DFT results

## LiSb₃O₈ in C2/c
DFT (r2SCAN) results
magnetic moment: 0.00 μB/formula unit

## NaBi(SO4)2 in C2/m
DFT (r2SCAN) results
M_tot: 0.00 μB per formula unit

## MnFe₇N₂ in I4/mmm
MS0 results
remark: not the ground state
total spin moment per formula unit: 21.96 μB

## FeCr2SeS3 in Imm2
DFT (r2SCAN) results
magnetic moment per formula unit: 2.00 μB